Q: What does r2SCAN with HSE06 band edges give for Zn<sub>i</sub> in O5 Sn2 Zn1 (Cmcm) (in the growth that favours it most) (remark: further charges may be stable)?
A: The energy of defect formation with the Fermi level at the gap centre is -1.80 eV.

Q: What does r2SCAN with HSE06 band edges give for 4H-SiC(0001) covered by ScCo (remark: this method failed its lab check)?
A: The electron injection barrier is 1.00 eV and the hole injection barrier is 2.14 eV.

Task: estimate the r2SCAN result for Co6 Ge6 Ho1 (P6/mmm).
Answer: interband contribution to ε<sub>2</sub> at 0.5 eV 67, interband contribution to ε<sub>2</sub> at 0.75 eV 55, interband contribution to ε<sub>2</sub> at 1 eV 39, interband contribution to ε<sub>2</sub> at 1.25 eV 29, interband contribution to ε<sub>2</sub> at 1.5 eV 24 and interband contribution to ε<sub>2</sub> at 2 eV 16

Task: estimate the r2SCAN result for Hf3 Pt5 (P4/mmm).
Answer: average interband ε₂ between 800 and 2500 nm 20

Task: estimate the r2SCAN result for Co2Ni3In (P21/m) (remark: the magnetic order is undecided).
Answer: maximum atomic magnetic moment μ<sub>max</sub> 2.02 Bohr magnetons, μ<sub>0M</sub> 0.79 T, Fermi-level spin polarization magnitude 45 % and energy of the lowest non-ferromagnetic order relative to the ferromagnetic state 0.0 meV per magnetic atom

Task: estimate the r2SCAN shifted to the HSE06 gap result for K3TlY2O6 (C2/m).
Answer: n(0) 1.93, high-frequency dielectric constant 3.71, 589 nm refractive index 1.99, optical anisotropy Δn in the long-wavelength limit 0.114, Δn(589 nm) 0.135 and Abbe number 19

Task: estimate the r2SCAN result for As2 Ca1 Rh2 (I4/mmm).
Answer: intensity reflection coefficient at 450 nm 45 %, intensity reflection coefficient at 550 nm 52 %, intensity reflection coefficient at 633 nm 53 % and intensity reflection coefficient at 650 nm 54 %

Q: What does r2SCAN give for Ba1 S1 Sr1 Te1 (R3m)?
A: The volume per atom is 35.2 Å3/atom.

Task: estimate the HSE06+SOC result for free carriers (electrons) in calcium gluconate (C<sub>12</sub>H<sub>22</sub>CaO<sub>14</sub>) (C2).
Answer: thermoelectric power at 600 K and a carrier density of 1e+18 cm⁻³ -725 μV/K, thermoelectric power at 600 K and a carrier density of 1e+19 cm⁻³ -527 μV/K, thermoelectric power at 600 K and a carrier density of 1e+20 cm⁻³ -328 μV/K and thermoelectric power at 600 K and a carrier density of 1e+21 cm⁻³ -130 μV/K

Task: estimate the r2SCAN+rVV10 result for Cl6 Mg1 Zr1 (P-31c).
Answer: ⟨q<sub>Bader</sub>⟩(Mg) 1.74 e, ⟨q<sub>Bader</sub>⟩(Zr) 2.46 e and ⟨q<sub>Bader</sub>⟩(Cl) -0.70 e

Task: estimate the rev-vdW-DF2 result for S1 Sc2 Se2 (R3m).
Answer: volume per atom 23.1 Å3/atom

Task: estimate the r2SCAN shifted to the HSE06 gap+SOC result for Bi3B7O12 (P-1).
Answer: n(0) 2.69, high-frequency dielectric constant 7.22, 589 nm refractive index 2.10, optical anisotropy Δn in the long-wavelength limit 1.320, Δn(589 nm) 1.211 and direct optical absorption onset E<sub>onset</sub> at 1 μm⁻¹ 0.74 eV